Calculated properties

Task: estimate the band alignment in G0W0 (on r²SCAN's bands) result for the (110) surface of thortveitite-type In2Ge2O7 [C2/m].
Answer: E_vac − E_VBM at the G0W0 level 9.42 eV and depth of the G0W0 conduction band minimum below the vacuum level at the most stable surface 4.82 eV